[DFT-PBEsol] BaIn4Sb2 in #12: bulk modulus = 37 GPa
[DFT-r2SCAN] CsCd2GaSe4 in I-42m: crystallographic density Dx = 5.200 g/cc, nearest-neighbor distance averaged over all atoms = 2.608 angstrom, unit-cell parameter a = 7.102 angstrom, average bond length from Cd to its 2 closest atoms = 2.743 angstrom
[DFT-PBEsol] CrSi2-type tantalum digermanide(10-11): work function φ = 4.52 eV
[DFT-r2SCAN] monoclinic GaAlO3 in C2/m: cell volume per atom = 9.8 Å^3/atom
[DFT-r2SCAN] Ti4BBi2 in I4/mcm: density of states at the Fermi level with spin-orbit coupling = 0.57 per eV per atom
[r²SCAN+rVV10] amorphous Si61Ti18P14Zr7 oxide (remark: a learned potential made the glass): mass density ρm = 2.64 g/cc
[r²SCAN+rVV10] BeGe2P2 in #4: cell volume per atom = 18.4 Å^3/atom
[DFT-r2SCAN] TiNiSi-type CoMnSi: frequency of the highest phonon mode = 445 cm⁻¹, average phonon frequency = 261 cm⁻¹, Debye temperature θD from the average phonon frequency = 501 K, width of the largest phonon bandgap = 54 cm⁻¹, zero-point energy = 48.6 meV per atom, specific heat at constant volume at 298 K = 0.456 kJ/(kg K)